Calculated properties

Mo4AlC2As in P-6m2 by MACE-MPA-0 (machine-learned potential) => cell volume (8 atoms) 104.8 Å³
cubic Ni₂CuZn in Fm-3m, No. 225 by r²SCAN => conventional cell volume 179.0 Å³, number of formula units Z 4
monoclinic Cd₂Hg₂SeTe₃ in Pm, No. 6 by LDA => volume of the conventional unit cell (8 atoms) 257.8 Å³
NaCl-type indium(II) telluride by PET-OMAD-S (machine-learned potential) => conventional cell volume 232.3 Å³, number of formula units Z 4, volume per atom 29.03 Å³